Computed values

Be6TeO5 in P31m was studied in r²SCAN (remark: doubtful: the cell and its end members may not have kept one structure), where its mixing enthalpy with respect to P63mc BeO and P63mc BeTe equals 435.5 meV atom⁻¹.